Sc$_5$InGa$_6$ in Immm, #71 / DFT-r2SCAN / electrons per atom (filled shells, Sc 3d): 1.9 / band centre from the Fermi level (filled shells, Sc 3d): -1.76 eV / electrons per atom (filled shells, In 5s): 1.1 / band centre from the Fermi level (filled shells, In 5s): -5.45 eV / electrons per atom (filled shells, In 5p): 1.9 / band centre from the Fermi level (filled shells, In 5p): -3.96 eV
NaTlHfF$_6$ in P$\bar{3}$1c, #163 / DFT-r2SCAN / electron density of states mass: 0.78 m_e / effective density of conduction states at 300 K: 1.7e+19 per cm³ / distance to the next conduction band: 0.85 eV / hole mass: 1.7 m_e / hole density of states mass: 1.8 m_e / effective density of valence states at 300 K: 5.8e+19 per cm³
YIn$_4$Cl$_7$ in C2/m, #12 / r2SCAN+rVV10 / electrons per atom (filled shells, Y 4d): 1.6 / electrons per atom (filled shells, In 5s): 1.8 / band centre from the valence band top (filled shells, In 5s): -2.66 eV / electrons per atom (filled shells, In 5p): 0.8 / electrons per atom (filled shells, Cl 3p): 5.4 / band centre from the valence band top (filled shells, Cl 3p): -3.33 eV
Ta$_2$Si(112) on cubic CdSe(111)A / r2SCAN+rVV10 / shortest distance across: 2.51 Å / interface dipole: -0.316 eV
Y$_2$Mg$_2$Cu$_3$ in C2/m, #12 / DFT-r2SCAN / resistivity times mean free path along worst axis: 30.7 ×10⁻¹⁶ Ω m²
Fe$_3$PtP$_4$ in Pm, #6 / DFT-r2SCAN / elastic constant (C46): -9.8 GPa
full-Heusler Fe2NbAl in Fm-3m, (110) surface, ending in Fe2NbAl over Fe2NbAl / DFT-r2SCAN / outer atoms move out from slab middle (Fe): -0.14 Å / outer atoms move out from slab middle (Nb): 0.01 Å / outer atoms move out from slab middle (Al): 0.08 Å
amorphous Fe74B26 / DFT-r2SCAN (remark: a learned potential made the glass) / density: 7.238 g/cm³ / mean coordination: 12.05 / mean bond length: 2.437 Å / formation energy: -0.011 eV/atom
BeAs$_2$ in C2/c, #15, p-type conduction / HSE06 with spin–orbit coupling / Seebeck coefficient at 900 K (doping 1e+18 per cm³): 521 μV/K / Seebeck coefficient at 900 K (doping 1e+19 per cm³): 396 μV/K / Seebeck coefficient at 900 K (doping 1e+20 per cm³): 224 μV/K / Seebeck coefficient at 900 K (doping 1e+21 per cm³): 93 μV/K
Ti$_2$InN in P6$_3$/mmc, #194 / DFT-r2SCAN / density of states within about 0.2 eV of the Fermi level: 0.539 states/eV per atom
glassy Si$_{0.84}$B$_{0.16}$O$_{0.731}$N$_{0.792}$ / r2SCAN+rVV10 (remark: a learned potential made the glass) / mean Born charge (B): 2.06 e / mean Born charge (N): -2.14 e / mean Born charge (O): -1.85 e / mean Born charge (Si): 3.23 e
YGaGe in P3m1, #156 / DFT-r2SCAN / formation energy: -0.73 eV/atom